## CuNi2O3 (space group C2/m)
r2SCAN+U results
calculated density: 6.70 g cm⁻³

## dolomite-type BaSn(BO$_3$)$_2$
r2SCAN results
calculated density: 4.80 g cm⁻³
energy relative to competing phases: -22 meV/atom
cohesive energy (E$_{coh}$): 6.08 eV/atom